formula & symmetry & system & method & remark & result \\
\hline
HfO2 & Pca21 & Sc on Hf's site next to Ta on Hf's site & r²SCAN & - & (0/1+) level relative to the valence band maximum -0.06 eV; acceptor ionization energy (1-/0) 4.11 eV; (2-/1-) level relative to the valence band maximum 4.51 eV \\
Li3HoSb2 & P-3m1 & Sb vacancy & r2SCAN with HSE06 band edges & further charges may be stable; 4f levels left out & (0/1+) level relative to the valence band maximum 0.13 eV; donor ionization energy (0/1+) 0.01 eV \\
Ca$_{2}$Ti$_{3}$O$_{8}$ & C2/m & Ti antisite on the Ca site & r2SCAN with HSE06 band edges & further charges may be stable & (2+/3+) level relative to the valence band maximum 0.83 eV; (2+/3+) level's depth below the conduction band minimum 3.59 eV; (1+/2+) level relative to the valence band maximum 3.62 eV; (1+/2+) level's depth below the conduction band minimum 0.80 eV \\
Ca$_{2}$MgAs$_{2}$ & Cmc2$_{1}$ & H interstitial defect & DD-RSH-CAM & - & (1-/1+) level relative to the valence band maximum 1.07 eV; (1-/1+) level's depth below the conduction band minimum 1.02 eV \\
P-phase Cu$_{2}$MoS$_{4}$ & - & H interstitial defect & r2SCAN+rVV10 with HSE06 band edges & - & (0/1+) level relative to the valence band maximum 1.00 eV; donor ionization energy (0/1+) 0.83 eV \\
monoclinic ZrO$_{2}$ & P2$_{1}$/c & Mg substitutional on Zr adjacent to a Ta substitutional on Zr & r²SCAN & the host may rearrange around Mg_Zr–Ta_Zr(+1) & (1-/1+) level relative to the valence band maximum 0.38 eV \\
Sr$_{3}$Ga$_{2}$P$_{4}$ & C2/c & Ga antisite on the Sr site, 8f site, fractional coordinates 0.12, 0.37, 0.54 & r2SCAN with HSE06 band edges & further charges may be stable & (1-/1+) level relative to the valence band maximum 0.53 eV; (1-/1+) level's depth below the conduction band minimum 1.24 eV \\
SrBiO$_{3}$ & C2/c & F substitutional on O, 8f site, fractional coordinates 0.08, 0.23, 0.06 & r2SCAN with HSE06 band edges & further charges may be stable & (1-/1+) level relative to the valence band maximum 1.10 eV; (1-/1+) level's depth below the conduction band minimum 0.29 eV \\